Calculated properties

[r2SCAN] Zn5Ga6Al (C2/m): mean Bader effective charge QB of Zn = 0.05 e, mean Bader effective charge QB of Ga = -0.20 e, mean Bader effective charge QB of Al = 0.96 e
[r2SCAN] Ba3In2Al3 (P63/mmc): free-carrier plasma energy without interband screening = 2.43 eV, minimum unscreened plasma energy over polarizations = 2.31 eV, first (lowest) plasmon energy = 10.20 eV, solar absorptance at zero transmittance = 46 %, visible light transmittance of a 10 nm film = 26 %, energy width ΔE of the hyperbolic window = 0.00 eV
[r²SCAN+U] FeV2O6 (C2/m): calculated volumetric deformation potential of the energy gap = 0.98 eV, log-log slope of magnetic moment versus volume = 0.01
[r2SCAN] MgPt2Si2 (C2/m): D_calc = 9.49 g/cm³, formation energy with respect to competing phases = 43 meV/atom, cohesive energy (E_coh) = 5.21 eV per atom, density of states at the Fermi energy = 0.26 per eV per atom
[r²SCAN+U] WP4O12 (C2/m): elastic constant C11 = 123 GPa, elastic constant C12 = 8.2 GPa, elastic constant C13 = 18.5 GPa, elastic constant C22 = 23.5 GPa, elastic constant C23 = 14.4 GPa, elastic constant C33 = 57.3 GPa
[r²SCAN+rVV10] CuScTe2 (P2/m): 3d-projected electron count per Cu site in the occupied bands = 9.8, occupied Cu 3d band center relative to the Fermi level = -3.00 eV, 3d-projected electron count per Sc site in the occupied bands = 1.8, occupied Sc 3d band center relative to the Fermi level = -2.90 eV, 5s-projected electron count per Te site in the occupied bands = 1.8, occupied Te 5s band center relative to the Fermi level = -11.86 eV
[r2SCAN] La3RuAl3Ge2 (P-62m): D(EF) = 0.45 per eV per atom
[r2SCAN] PtGeS (Pca21): averaged Pt self-IFC = 266 N/m, averaged Ge self-IFC = 217 N/m, averaged S self-IFC = 186 N/m
[r2SCAN] Co21Ge2B6 (Fm-3m): single-axis rms displacement u_rms (Co, 298 K) = 0.067 Å, single-axis rms displacement u_rms (Ge, 298 K) = 0.090 Å, single-axis rms displacement u_rms (B, 298 K) = 0.072 Å
[r²SCAN+U] Sn2VF6 (P-3m1): unsigned on-site spin magnetic moment (V, w/ SOC) = 2.31 Bohr magnetons
[r²SCAN+rVV10] KLiNpTe3 (P21/m), 237Np Mössbauer spectrum: neptunium isomer shift referenced to NpAl2 = 7 mm/s
[r2SCAN] MgTaRhIr (I-4m2): interband part of Im ε(ω) at a photon energy of 3 eV = 17, interband part of Im ε(ω) at a photon energy of 5 eV = 12
[r2SCAN] Au2SbP2 (C2/m): D(EF) = 0.019 per eV per atom
[r²SCAN+rVV10] Ga2S2Te (I41md), As-for-Te substitution, substitution level 1/6: energy of substitution = 1.3 eV
[r²SCAN + SOC] TlDySe2 (R-3m), valence-band holes: S at carrier concentration 1e+18 cm⁻³ and T = 600 K = 429 uV/K, S at carrier concentration 1e+19 cm⁻³ and T = 600 K = 238 uV/K, S at carrier concentration 1e+20 cm⁻³ and T = 600 K = 89 uV/K
[r²SCAN with HSE06 band edges] Pr4Ga2O9 (P21/c), Ga vacancy, site 4e at 0.28 0.69 0.87, in the growth that favours it most (remark: further charges may be stable): defect formation energy with EF halfway between the VBM and CBM = 3.34 eV